DFT results

Crystal  Space group  Method  Result
SrRhO6I  P312  PBEsol+U  unit cell volume 126.0 Å³; number of formula units Z 1; volume per atom 13.99 Å³
orthorhombic CdZnSnO4  Pmma, no. 51  SevenNet-0 (machine-learned potential)  unit cell volume 187.8 Å³; number of atoms in the cell 14
BeTe  F-43m  DFT (PBEsol)  unit cell volume 176.8 Å³; number of formula units Z 4
hexagonal CsScO2  P63/mmc, no. 194  DFT-LDA  unit cell volume (Z = 2) 122.3 Å³; volume per atom 15.29 Å³
rhombohedral SrCa2Ga3Ge3H3  R3, no. 146  revPBE+D3(BJ)  unit cell volume (hexagonal axes) 627.5 Å³; number of atoms in the cell 36
trigonal ScAl2BSb4  P3m1, no. 156  DFT (PBE)  unit cell volume 227.7 Å³; number of formula units Z 1
orthorhombic K3PO4 (potassium phosphate tribasic)  Pmn21, no. 31  DFT (PBE)  unit cell volume 310.7 Å³; number of atoms in the cell 16; volume per atom 19.42 Å³
rhombohedral NiAlO3  R-3, no. 148  PET-OMat-S (machine-learned potential)  unit cell volume (hexagonal axes, Z = 6) 279.2 Å³
trigonal SrAs2O6  P-31m, no. 162  DFT (PBE)  unit cell volume 116.3 Å³; number of formula units Z 1
SnSi2GeSe8  C2  MACE-MPA-0 (machine-learned potential)  unit cell volume 703.8 Å³; number of atoms in the cell 24
Cd2HgZnSe4  Cm  DFT-LDA  unit cell volume 418.0 Å³; number of formula units Z 2; volume per atom 26.13 Å³
tetragonal Cs4KGdS4  I-4, no. 82  DFT (PBE)  unit cell volume 797.0 Å³; number of formula units Z 2
monoclinic La4N2SeS2  C2/m, no. 12  r²SCAN+rVV10  unit cell volume (18 atoms) 447.3 Å³
cubic CsVN2  Fd-3m, no. 227  r2SCAN meta-GGA  unit cell volume 575.4 Å³; number of formula units Z 8; volume per atom 17.98 Å³
monoclinic NiCrO(AsO4)  C2/c, no. 15  r2SCAN meta-GGA  unit cell volume 363.8 Å³; number of formula units Z 4
trigonal BaSr2ZnSi2O8  P-3m1, no. 164  rigid-ion Morse (force field)  unit cell volume 188.3 Å³; number of formula units Z 1
BaPd5Al2  Immm  r2SCAN meta-GGA  unit cell volume 295.8 Å³; number of formula units Z 2
cubic MoRu2Zn  Fm-3m, no. 225  SCAN  unit cell volume 222.2 Å³; number of formula units Z 4; volume per atom 13.89 Å³
orthorhombic GaAlAsSb  Pmm2, no. 25  DFT (PBE)  unit cell volume 107.2 Å³; number of atoms in the cell 4
tetragonal ScZrRuIn  P4mm, no. 99  SCAN  unit cell volume (4 atoms) 77.32 Å³
orthorhombic Ta2B (ditantalum boride)  Cmcm, no. 63  DFT (PBE)  unit cell volume (Z = 4) 164.6 Å³; volume per atom 13.72 Å³
trigonal Ir2Ni  P-3m1, no. 164  HSE12s  unit cell volume (Z = 1) 38.67 Å³
W2N3  Cm  r2SCAN meta-GGA  unit cell volume 217.4 Å³; number of formula units Z 4
zinc-blende gallium(III) phosphide  -  AFQMC  unit cell volume (Z = 4) 160.8 Å³
antifluorite dimagnesium carbide  -  r2SCAN meta-GGA  unit cell volume 159.4 Å³; number of atoms in the cell 12
triclinic Ir2AlInO8  P-1, no. 2  MACE-MPA-0 (machine-learned potential)  unit cell volume 134.2 Å³; number of formula units Z 1
trigonal CaLaPt2As2  P-3m1, no. 164  HSE06 hybrid DFT  unit cell volume 131.5 Å³; number of formula units Z 1
GeC2N4  Pn-3m  HSE06 hybrid DFT  unit cell volume (14 atoms) 320.5 Å³
rhombohedral Sc4NiAu2Ga  R-3m, no. 166  MACE-MPA-0 (machine-learned potential)  unit cell volume (hexagonal axes, Z = 3) 449.8 Å³
Ca4N2ClI  R-3m  HSE06 hybrid DFT  unit cell volume (hexagonal axes) 501.7 Å³; number of formula units Z 3
cubic NaLaTe2  Fd-3m, no. 227  DFT (PBE)  unit cell volume 2255 Å³; number of atoms in the cell 64; volume per atom 35.24 Å³
monoclinic CsTlSiO4  Cc, no. 9  DFT (PBE)  unit cell volume (28 atoms) 540.4 Å³; volume per atom 19.30 Å³